{"formula": "LaCuGa₃", "sg": "Fmm2", "xc": "r²SCAN", "unit cell volume [Å³]": 381.2, "number of atoms in the cell": 20}
{"formula": "AlB₂N₃", "sg": "P6₃mc", "xc": "PET-MAD-S 1.6 (machine-learned potential)", "unit cell volume (12 atoms) [Å³]": 88.91}
{"formula": "TlSe-type In₀.₅Ga₀.₅Te", "xc": "PET-MAD-S 1.6 (machine-learned potential)", "unit cell volume [Å³]": 492.5, "number of atoms in the cell": 16}
{"formula": "ordered Sc₀.₅In₀.₅N", "sg": "P4/nmm", "xc": "PBEsol", "unit cell volume [Å³]": 94.73, "number of atoms in the cell": 8}
{"formula": "VRuBi", "sg": "F4̄3m", "xc": "WC", "unit cell volume (Z = 4) [Å³]": 228.0, "volume per atom [Å³]": 19.00}
{"formula": "Zr₅Ni₂Sb", "sg": "I4/mcm", "xc": "r²SCAN", "unit cell volume (Z = 4) [Å³]": 638.7}
{"formula": "CaMg7Si4", "sg": "P-43m", "xc": "r²SCAN", "unit cell volume [Å³]": 268.2, "number of formula units Z": 1, "volume per atom [Å³]": 22.35}
{"formula": "HfZrN₂", "sg": "P4/mmm", "xc": "PBE", "unit cell volume [Å³]": 47.67, "number of formula units Z": 1}